Compound  Symmetry  Case  Theory  Remark  Result
triclinic C13H15Fe2O6PS2  P-1  -  r²SCAN+rVV10  -  mean atoms-in-molecules (AIM) basin volume for Fe 9.7 Å³; mean atoms-in-molecules (AIM) basin volume for H 6.4 Å³; mean atoms-in-molecules (AIM) basin volume for C 9.7 Å³; mean atoms-in-molecules (AIM) basin volume for P 9.2 Å³; mean atoms-in-molecules (AIM) basin volume for O 19.6 Å³; mean atoms-in-molecules (AIM) basin volume for S 22.1 Å³
CrBO3  R-3c  at 300 K  r²SCAN+U  -  median free path ℓ of the phonons that carry heat 74 nm; median speed of heat-carrying phonons 5.0 km/s; median lifetime of the phonons responsible for heat conduction 15 ps
orthorhombic MoBeSi  Fdd2  (110) facet  DFT-PBEsol  -  surface energy 2.3 J/m²
trigonal LaMg2N2  P-3m1  -  DFT (r2SCAN)  -  real part of the relative permittivity at 633 nm 3.2; imaginary permittivity ε″ at 633 nm 1.3
KBe2(BO3)F2  R32  -  DFT (r2SCAN)  -  electron density-of-states effective mass 0.59 mₑ; effective density of states in the conduction band at 300 K 1.1e+19 cm^-3; energy offset of the second conduction band from the first 1.85 eV; effective mass of holes 3.5 mₑ; valence band DOS mass 7.6 mₑ; N_V (300 K) 5.2e+20 cm^-3
La4CuSi3  Pmm2  -  DFT (r2SCAN)  -  Drude plasma energy ħΩ_p 1.92 eV; Fermi velocity v_F (rms) 2.40 ×10⁵ m/s; product of resistivity and mean free path 36.0 ×10⁻¹⁶ Ω m²; lowest Drude plasma frequency 1.13 eV; plasma frequency along the direction where it is highest 2.66 eV; ρ_0λ along the best axis 20.5 ×10⁻¹⁶ Ω m²
hexagonal CrMnGaC  P63mc  -  r²SCAN+SOC  -  orbital magnetic moment of chromium with spins along c -0.018 μB; Cr orbital moment for magnetization along the a axis -0.010 μB
Mg2HfTa3N6  C2/m  -  DFT (r2SCAN)  -  Hf quadrupolar coupling constant C_Q (absolute value) 626 MHz; max. NQR freq. (Hf) 132 MHz
tetragonal MgSnSb2  I-42d  missing Mg atom (VMg)  hybrid DFT (HSE06)  further charges may be stable  (2−/0) defect level above the top of the valence band 0.45 eV; (2−/0) defect level below the bottom of the conduction band 0.57 eV
monoclinic Na2ThNpN4  P2/m  -  DFT (r2SCAN)  -  volume 16 Å³/atom
monoclinic Ba2Pd6CuSi  C2/m  -  DFT (r2SCAN)  -  elastic stiffness C46 -8.2 GPa
orthorhombic Ti6RhIr  Cmmm  -  DFT (r2SCAN)  -  bulk modulus B_0 158 GPa